When the (100) surface of tetragonal titanium tungsten oxide TiWO4 (space group #119) (7.8 Å thick film) is calculated with r2SCAN+SOC, the work function is 3.65 eV.
We ran DFT-r2SCAN on the (11-20) surface of trigonal PdNiIn3 intermetallic (space group #156) (4.4 Å thick film) and found that its work function is 4.40 eV.